When HgZn$_3$Se$_2$Te$_2$ (space group Pmm2) (+1% uniaxial strain along [100]) is calculated with WC, the hole mass (harmonic mean over directions) is 0.093 m_e.